According to r2SCAN, Ru substituting for Fe in Mn2Fe2PtNi11 (space group P2/m) (1 in 4) has an energy of substitution of 0.98 eV.

According to r2SCAN, Nb2IrZn (space group Pmmm) has an imaginary part of the dielectric constant due to interband transitions at 3 eV of 20 and an imaginary part of the dielectric constant due to interband transitions at 5 eV of 12.

At the r2SCAN level, MgAgInGa (space group R3m) shows an intensity reflection coefficient at 450 nm of 68 %, an intensity reflection coefficient at 550 nm of 68 %, an intensity reflection coefficient at 633 nm of 66 % and an intensity reflection coefficient at 650 nm of 66 %.

According to r2SCAN, a BaIr2O6(10-10) slab (space group P-31m) (terminated by a half layer of BaO2, with Ir beneath) has an E_surf of 1.07 J/m^2.

According to r2SCAN, La2YSn7 (space group Cmmm) has an elastic tensor component C11 of 104 GPa, an elastic tensor component C12 of 37.7 GPa, an elastic tensor component C13 of 50.7 GPa, an elastic tensor component C22 of 79.4 GPa, an elastic tensor component C23 of 40.6 GPa and an elastic tensor component C33 of 89.6 GPa.

At the r2SCAN+rVV10 level, Sc7Zr2S11 (space group P-1) shows a density of 3.72 g/cm3, an energy above the convex hull of competing phases of 35 meV/atom, an E_coh of 5.91 eV/atom and a DOS at EF of 0.36 per eV per atom.

According to r2SCAN+rVV10, C13H11NO5 (space group P-1) has a bulk modulus K of 16 GPa.

According to r2SCAN, a ZnAl4As4Se(11-23) slab (space group R3m) (remark: may be polar) has an E_surf of 0.90 J/m^2.

According to r2SCAN+rVV10, Sc5SbTe4 (space group R-3m) has a shear modulus of elasticity of 40 GPa and an elastic modulus (E) of 101 GPa.

According to PET-OMat-S (machine-learned potential), the (10-10) surface of TaMoFe4 (space group P-3m1) (8.1 Å film) has an E_surf of 2.77 J/m^2.

At the r2SCAN level, V2SiTe4 (space group P2_1/c) shows a Curie temperature of 295 K, a magnetic transition temperature from mean-field theory (MFT) of 927 K, a Curie–Weiss temperature of -974 K and a width of the magnon spectrum of 373 meV.

According to HSE06 with spin–orbit coupling, CdSb2 (space group I4122) has a Seebeck coefficient along a at zero doping and T = 300 K of -92 μV/K, a Seebeck coefficient along a at zero doping and T = 600 K of -32 μV/K, a Seebeck coefficient along a at zero doping and T = 900 K of -44 μV/K, an undoped c-axis Seebeck coefficient at room temperature of -245 μV/K, an undoped c-axis Seebeck coefficient at 600 K of -232 μV/K and an undoped c-axis Seebeck coefficient at 900 K of -198 μV/K.

According to r2SCAN+rVV10, amorphous K/Mg-doped SiO2 (14 cation % K and 9 cation % Mg) (remark: a learned potential made the glass; the cells have voids) has a clamped-ion relative permittivity of 2.23 and a total static dielectric constant of 5.02.

At the PBEsol level, Pb2SnSi3C6 (space group P1) shows a formation energy from the elements of 0.81 eV/atom.

According to r2SCAN, NdFe4B4 (space group P4_2/n) has an elastic tensor component C16 of 8.3 GPa.

At the r2SCAN level, Mg4PtSn (space group C2/c) shows a Sn-site Vzz of 9.73 ×10²¹ V/m² and an asymmetry parameter η of the Sn EFG tensor of 0.94.

At the r2SCAN+rVV10 with HSE06 band edges level, magnesium silicide (111) grown on magnesium tetraboride (100) shows a valence band offset (Mg2Si relative to MgB4) of -0.598 eV and a conduction band offset (Mg2Si relative to MgB4) of -0.734 eV.

According to r2SCAN+U, the (110) surface of LaCrO3 (space group Pm-3m) (ending in half a plane of O over LaCrO, from the bulk band edges) has a surface ionisation energy of 5.25 eV.

According to r2SCAN shifted to the HSE06 gap, RbInH2 (space group Cmcm) has an index of refraction for a-polarized light (589 nm) of 2.05, an index of refraction along b at a wavelength of 589 nm of 2.12 and a refractive index along the c axis at 589 nm of 3.54.

According to r2SCAN, Y2VO4(PO4) (space group I-4m2) (remark: signs depend on the cell's orientation) has a piezoelectric stress coefficient e15 of -0.27 C m⁻² and a piezoelectric stress coefficient e31 of 0.09 C m⁻².

According to r2SCAN, ordered Hf0.5ZrTi0.5Si3Se (space group P4mm) has a theoretical bandgap energy of 0.00 eV.

At the r2SCAN level, LuNbO3 (space group R-3) shows a density of 7.71 g/cm3, an energy above the convex hull of competing phases of 116 meV/atom and an E_coh of 6.99 eV/atom.

At the PET-OMat-S (machine-learned potential) level, CdBe3S3Te (space group R3m) shows a bulk modulus K of 66 GPa.

At the r2SCAN level, CdZrF6 (space group P-31c) shows a density of 4.169 g/cm3, a mean nearest-neighbour distance of 2.046 Å, a unit-cell parameter a of 5.344 Å, a cell parameter along the c axis of 10.23 Å and a mean distance between the cadmium site and the 6 closest atoms of 2.231 Å.

At the r2SCAN level, CsIrPbH6 (space group P3m1) shows a Cs-site Vzz of -2.92 ×10²¹ V/m², an asymmetry parameter η of the Cs EFG tensor of 0.00, a magnitude of the Cs quadrupole coupling constant of 0.242 MHz, a frequency of the uppermost Cs NQR line of 0.052 MHz and an asymmetry parameter η of the Pb EFG tensor of 0.00.

According to BEEF-vdW, Rb2AuI (space group P4/mmm) has an atomic volume of 43.2 Å3/atom.

At the PBEsol+DMFT at 600 K, paramagnetic level, FeAlTiO5 (space group Cmc2_1) shows a largest unscreened (instantaneous) local moment along one axis within DMFT of 4.71 μB, a maximum persistent local magnetic moment along one axis in the paramagnetic state (DMFT) of 4.69 μB and a PM-phase electronic gap within DMFT of 1.89 eV.

According to r2SCAN, Li2ZnSiSe4 (space group Pc) has an effective electron mass along c* of 0.58 m_e, a me*[100] of 0.77 m_e and a conduction-band effective mass along b of 2.2 m_e.

At the r2SCAN level, a ZrNi3/F-terminated diamond (001) Schottky junction shows an interfacial energy of -1.91 J/m^2.

At the r2SCAN level, Nb3GaN (space group Cmcm) shows a bulk modulus K of 220 GPa.

At the r2SCAN level, CaIrSi (space group P4/nmm) shows a formation energy from the elements of -0.88 eV/atom.

At the r2SCAN level, La2Rh3CuSi4 (space group P-4m2) shows an ωp of 4.17 eV, a root-mean-square Fermi velocity of 4.14 ×10⁵ m/s, a ρλ of 12.6 ×10⁻¹⁶ Ω m², a lowest plasma frequency ωp of 2.52 eV, a maximum plasma frequency of 4.78 eV and a resistivity × MFP along the best axis of 9.70 ×10⁻¹⁶ Ω m².